Computed values

NbRuAs (space group P-62m) was studied in DFT (r2SCAN), where its net magnetization equals 0.12 T and its spin polarization at the Fermi level equals 57 %.